Simulation summary

cobalt niobium silicide (Co2NbSi) (space group Pnma, orthorhombic) by DFT-r2SCAN => volume of the unit cell 200.5 Å³, number of formula units Z 4
Pd4Ge (space group P4/nbm) by DFT-HSE06 => volume of the unit cell 156.6 Å³, number of formula units Z 2
Eu-Pd-Bi compound Eu2Pd4Bi5 (space group P21/m, monoclinic) by PBE+U => volume of the unit cell 561.9 Å³, number of formula units Z 2
TiCuGeSi (space group P4/nmm, tetragonal) by SevenNet-l3i5 (machine-learned potential) => volume of the unit cell 116.5 Å³, number of formula units Z 2
potassium lithium indium oxide (K2Li3InO4) (space group P-1, triclinic) by DFT-r2SCAN => volume of the unit cell 267.2 Å³, number of formula units Z 2
Sc-V-Pt compound Sc3VPt12 (space group P4/mmm, tetragonal) by DFT-r2SCAN => volume of the unit cell (Z = 1) 248.0 Å³
Er-Ni-Pb compound ErNiPb (space group F-43m, cubic) by DFT-PBEsol => volume of the unit cell (Z = 4) 258.0 Å³
GaAlP2 (space group R3m) by WC => volume of the unit cell (hexagonal axes) 246.6 Å³, number of formula units Z 3